{"compound": "V3MoFe2", "space_group": "P4/mmm, no. 123", "method": "r2SCAN", "unit-cell volume (Z = 1) [Å³]": 79.68}
{"compound": "Sr3Ta4O12", "space_group": "Im-3, no. 204", "method": "r2SCAN", "unit-cell volume (38 atoms) [Å³]": 509.6}
{"compound": "Ag3PuCl2F6", "space_group": "C2/m, no. 12", "method": "r2SCAN+U", "unit-cell volume (24 atoms) [Å³]": 459.6}
{"compound": "AlB2-type MgB2", "space_group": "P6/mmm, no. 191", "method": "LAK", "unit-cell volume (Z = 1) [Å³]": 28.40}
{"compound": "InGa5Se6", "space_group": "Cm, no. 8", "method": "LDA", "unit-cell volume [Å³]": 583.3, "number of atoms in the cell": 24}
{"compound": "Ti2Nb3N5", "space_group": "C2/m, no. 12", "method": "PET-MAD-S 1.6 (machine-learned potential)", "unit-cell volume [Å³]": 205.1, "number of atoms in the cell": 20}
{"compound": "NiAl2", "space_group": "I4/mmm, no. 139", "method": "MACE-MPA-0 (machine-learned potential)", "unit-cell volume [Å³]": 79.74, "number of atoms in the cell": 6}
{"compound": "Y5Ga", "space_group": "P4/mmm", "method": "r2SCAN", "unit-cell volume (Z = 1) [Å³]": 180.0}
{"compound": "antifluorite K2Te", "method": "PET-OMAD-S+D3(BJ) (machine-learned potential)", "unit-cell volume [Å³]": 494.7, "number of atoms in the cell": 12, "volume per atom [Å³]": 41.22}
{"compound": "NaGe2N3", "space_group": "Cmc21, no. 36", "method": "r2SCAN", "unit-cell volume [Å³]": 292.3, "number of atoms in the cell": 24, "volume per atom [Å³]": 12.18}
{"compound": "InSbSe", "space_group": "R-3m", "method": "optB86b-vdW", "unit-cell volume (hexagonal axes) [Å³]": 574.6, "number of atoms in the cell": 18}
{"compound": "KNaPtAs2", "space_group": "P21/c, no. 14", "method": "r2SCAN", "unit-cell volume [Å³]": 433.6, "number of atoms in the cell": 20}
{"compound": "CaPt2AuB", "space_group": "I4mm, no. 107", "method": "r2SCAN", "unit-cell volume (10 atoms) [Å³]": 162.5}
{"compound": "BiPd", "space_group": "P63/mmc", "method": "PBEsol", "unit-cell volume [Å³]": 88.31, "number of atoms in the cell": 4}
{"compound": "Nb3CrFe3Co3Ge2", "space_group": "P3m1, no. 156", "method": "r2SCAN", "unit-cell volume (12 atoms) [Å³]": 162.2}
{"compound": "Y3InN4", "space_group": "R-3m, no. 166", "method": "SevenNet-0 (machine-learned potential)", "unit-cell volume (hexagonal axes, 24 atoms) [Å³]": 345.7}